Simulation summary

r2SCAN meta-GGA predicts that a (210) slab of cubic NiZnP (space group F-43m, #216) (no spin) (remark: perhaps lowered by a distortion) has a surface energy σ of 0.9 J/m^2.